Computed values

Task: estimate the r²SCAN result for monoclinic AgRhS2 [No. 11].
Answer: bulk elastic modulus 98 GPa

Task: estimate the r²SCAN result for monoclinic manganese gallium sulfide.
Answer: bulk elastic modulus 46 GPa

Task: estimate the GGA-PBEsol result for tetragonal TaPt [No. 129].
Answer: bulk elastic modulus 254 GPa

Q: What does r2SCAN+U give for rhombohedral TiVO3 [No. 161]?
A: The bulk elastic modulus is 195 GPa.

Task: estimate the r2SCAN+rVV10 result for cubic Pd3Te4 [No. 227].
Answer: bulk elastic modulus 86 GPa

Task: estimate the r²SCAN result for tetragonal ScMnAsO [No. 129].
Answer: bulk elastic modulus 85 GPa

Task: estimate the r²SCAN result for antifluorite dilithium selenide.
Answer: bulk elastic modulus 35 GPa

Q: What does r²SCAN give for tetragonal Hf(P2S6)2 [No. 88]?
A: The bulk elastic modulus is 28 GPa.

Task: estimate the r²SCAN result for tetragonal Ba3LaZr4Sb4 [No. 129].
Answer: bulk elastic modulus 21 GPa

Q: What does GGA-PBEsol give for triclinic GaPOSe3 [No. 1]?
A: The bulk elastic modulus is 22 GPa.

Task: estimate the r²SCAN result for monoclinic La3Y2Co2 [No. 12].
Answer: bulk elastic modulus 36 GPa

Task: estimate the r²SCAN result for hexagonal ScFe6Si6 [No. 191].
Answer: bulk elastic modulus 159 GPa

Q: What does r²SCAN give for monoclinic CrPd6Au5 [No. 10]?
A: The bulk elastic modulus is 166 GPa.

Q: What does r²SCAN give for tetragonal Sr2Pd3ZnGe4 [No. 115]?
A: The bulk elastic modulus is 87 GPa.

Task: estimate the r²SCAN result for CaRu4Si2 [Cmmm].
Answer: bulk elastic modulus 178 GPa

Task: estimate the vdW-DF-C09 result for cubic SnNi3S4 [No. 215].
Answer: bulk elastic modulus 71 GPa